Computed values

## Ti2CrGe2 (P4/mbm)
DFT (r2SCAN) results
nearest-neighbour spacing d(Ge–Ge): 2.52 Å
shortest Cr–Ge distance: 2.53 Å
shortest Ti–Ge distance: 2.57 Å

## HfTi7(CO3)16 (P-1)
r2SCANh results
magnetization M: 0.00 Bohr magnetons per atom

## VP2 (vanadium diphosphide) (C2/m)
PBEsol+DMFT results
maximum PM-phase persistent d-shell moment: 0.000 Bohr magnetons
maximum equal-time d-shell moment: 1.788 Bohr magnetons
mass enhancement m*/m: 1.156

## (101) La2GeS surface (I41/amd)
DFT (r2SCAN) results
γ_surf: 0.87 J m-2